DFT results

Task: estimate the DFT-PBEsol result for cesium mercury zinc arsenide (CsHgZn3As3) in Pmm2, No. 25.
Answer: unit cell volume (8 atoms) 189.8 Å³

Task: estimate the DFT-PBEsol result for MnCd4SeTe4 in R3m, No. 160 (remark: not the ground state).
Answer: unit cell volume (hexagonal axes, 30 atoms) 963.3 Å³ and volume per atom 32.11 Å³

Q: What does DFT (r2SCAN) give for the Ca-Ru-Ga compound Ca2RuGa2 in Immm, No. 71?
A: The unit cell volume (10 atoms) is 220.1 Å³.

Task: estimate the hybrid DFT (HSE06) result for ZnGeCl4 in P21/c, No. 14.
Answer: unit cell volume 758.4 Å³ and number of atoms in the cell 24

Task: estimate the DFT (LDA) result for cesium rubidium silver antimonide (CsRbAgSb) in Ama2, No. 40.
Answer: unit cell volume 568.6 Å³ and number of atoms in the cell 16

Task: estimate the DFT (r2SCAN) result for Cd3Sc2Ge3O12 in Ia-3d.
Answer: unit cell volume 1941 Å³ and number of formula units Z 8

Q: What does DFT (r2SCAN) give for the Sr-Pb compound Sr2Pb in Fm-3m, No. 225?
A: The unit cell volume (12 atoms) is 523.6 Å³.

Q: What does r2SCAN+rVV10 give for PdK2At4 in P4/mmm, No. 123?
A: The unit cell volume (Z = 1) is 305.3 Å³ and the volume per atom is 43.62 Å³.